With r²SCAN, we obtain for Y4NiRh3 (Pmmm, orthorhombic) a nearest neighbours (Y–Ni) of 2.93 Å and a nearest neighbours (Y–Rh) of 2.95 Å.
With r²SCAN, we obtain for La2Mg2Sb2N (I4/mmm, tetragonal) a nearest neighbours (Mg–N) of 2.29 Å, a nearest neighbours (La–N) of 2.46 Å and a nearest neighbours (Mg–Sb) of 3.12 Å.
With r²SCAN, we obtain for La3Pt2Zn9 (Immm) a nearest neighbours (Zn–Zn) of 2.58 Å, a nearest neighbours (Pt–Zn) of 2.60 Å and a nearest neighbours (La–Zn) of 3.08 Å.
Calculations on RaSi4O9 (P-6c2, hexagonal) with r²SCAN yield a nearest neighbours (Si–O) of 1.60 Å and a nearest neighbours (Ra–O) of 2.82 Å.
Calculations on NiIr2F9 (P321) with r²SCAN yield a nearest neighbours (Ir–F) of 1.94 Å and a nearest neighbours (Ni–F) of 2.02 Å.
Calculations on K3PuCl6 (R-3, rhombohedral) with r2SCAN+rVV10 yield a nearest neighbours (Pu–Cl) of 2.72 Å and a nearest neighbours (K–Cl) of 3.07 Å.
With r2SCAN+rVV10, we obtain for K3CdIn3Br8 (R-3m) a nearest neighbours (Cd–Br) of 2.81 Å, a nearest neighbours (K–Br) of 3.22 Å and a nearest neighbours (In–Br) of 3.28 Å.
Calculations on La5NSe4 (I4/mmm, tetragonal) with r2SCAN+rVV10 yield a nearest neighbours (La–N) of 2.43 Å and a nearest neighbours (La–Se) of 2.96 Å.
With r²SCAN, we obtain for CaPbBi2O6 (R3, rhombohedral) a nearest neighbours (Pb–O) of 2.14 Å, a nearest neighbours (Bi–O) of 2.23 Å and a nearest neighbours (Ca–O) of 2.29 Å.
With r²SCAN, we obtain for Sc3Cu2Ga2 (Immm, orthorhombic) a nearest neighbours (Cu–Cu) of 2.37 Å, a nearest neighbours (Cu–Ga) of 2.49 Å and a nearest neighbours (Sc–Cu) of 2.76 Å.
Calculations on NaAg2GeF8 (P2/m, monoclinic) with r2SCAN+rVV10 yield a nearest neighbours (Ge–F) of 1.79 Å, a nearest neighbours (Ag–F) of 2.16 Å and a nearest neighbours (Na–F) of 2.16 Å.
With r²SCAN, we obtain for Sc4Fe3In16 (P4/mmm, tetragonal) a nearest neighbours (Fe–In) of 2.52 Å, a nearest neighbours (In–In) of 2.93 Å and a nearest neighbours (Sc–In) of 3.19 Å.
Calculations on C8H7NO4S (P-1, triclinic) with r2SCAN+rVV10 yield a nearest neighbours (H–O) of 1.01 Å, a nearest neighbours (C–H) of 1.08 Å, a nearest neighbours (C–O) of 1.23 Å, a nearest neighbours (O–N) of 1.23 Å, a nearest neighbours (C–C) of 1.37 Å and a nearest neighbours (C–S) of 1.74 Å.
With r2SCAN+rVV10, we obtain for CsLiYCl5 (C2/c, monoclinic) a nearest neighbours (Li–Cl) of 2.37 Å, a nearest neighbours (Y–Cl) of 2.62 Å and a nearest neighbours (Cs–Cl) of 3.35 Å.
Calculations on Sr2CaPt7B2 (R-3m, rhombohedral) with r²SCAN yield a nearest neighbours (Pt–B) of 2.16 Å, a nearest neighbours (Pt–Pt) of 2.75 Å, a nearest neighbours (Ca–Pt) of 3.15 Å and a nearest neighbours (Sr–Pt) of 3.25 Å.
Calculations on Tl2HgSnCl4 (C2/m, monoclinic) with r2SCAN+rVV10 yield a nearest neighbours (Sn–Cl) of 2.81 Å, a nearest neighbours (Tl–Cl) of 3.06 Å and a nearest neighbours (Tl–Hg) of 3.31 Å.
Calculations on ScCo5 (P6/mmm) with r²SCAN yield a nearest neighbours (Co–Co) of 2.38 Å and a nearest neighbours (Sc–Co) of 2.75 Å.
With r2SCAN+rVV10, we obtain for PaPoO (P4/nmm, tetragonal) a nearest neighbours (Pa–O) of 2.36 Å and a nearest neighbours (Pa–Po) of 3.30 Å.
With r²SCAN, we obtain for HfPdZn (Cmcm, orthorhombic) a nearest neighbours (Zn–Zn) of 2.61 Å, a nearest neighbours (Pd–Zn) of 2.71 Å and a nearest neighbours (Hf–Pd) of 2.74 Å.
With r2SCAN+rVV10, we obtain for C17H14N2O2 (P-1, triclinic) a nearest neighbours (C–H) of 1.08 Å, a nearest neighbours (C–O) of 1.23 Å, a nearest neighbours (C–N) of 1.30 Å, a nearest neighbours (C–C) of 1.35 Å and a nearest neighbours (N–N) of 1.36 Å.
With r²SCAN, we obtain for Nb5CrMn4 (P4/mmm, tetragonal) a nearest neighbours (Nb–Mn) of 2.64 Å and a nearest neighbours (Nb–Cr) of 2.67 Å.
With r²SCAN, we obtain for Ag7Zn2Al2 (Imm2) a nearest neighbours (Ag–Al) of 2.63 Å and a nearest neighbours (Ag–Zn) of 2.64 Å.
With r2SCAN+U, we obtain for Cu2CoF6 (P-1, triclinic) a nearest neighbours (Cu–F) of 1.84 Å and a nearest neighbours (Co–F) of 1.97 Å.
With r²SCAN, we obtain for Sr6Fe(CN2)2N3 (P2_12_12, orthorhombic) a nearest neighbours (C–N) of 1.23 Å, a nearest neighbours (Fe–N) of 1.85 Å and a nearest neighbours (Sr–N) of 2.52 Å.